First-principles data

We ran DFT-r2SCAN on CrCoNi2 [I-4m2] and found that its net magnetic moment μ is 0.15 μB/atom. We ran r2SCAN+rVV10 on Mn2VSe6 [C2/m] and found that its net magnetic moment μ is 0.79 μB/atom.